DFT results

Compound  Space group  Theory  Result
CoPtO4  Fdd2  r2SCAN+U  d(log moment)/d(log volume) 2.76; bulk modulus of elasticity 192 GPa
monoclinic CuLaO6RuSr  Pc  r2SCAN+U  modulus of the lanthanum nuclear quadrupole coupling e²Qq/h 53.7 MHz; highest La NQR frequency 11.2 MHz; electric field gradient Vzz at Cu 22.6 ×10²¹ V/m²; asymmetry parameter of the electric field gradient at Cu 0.01; modulus of the copper nuclear quadrupole coupling e²Qq/h 120 MHz; highest Cu NQR frequency 60.1 MHz